crystal, space group, theory, unit cell volume [Å³], number of formula units Z
orthorhombic PbSn3Se4 (lead tin selenide), Cmmm, HISS+SOC, 439.1, 2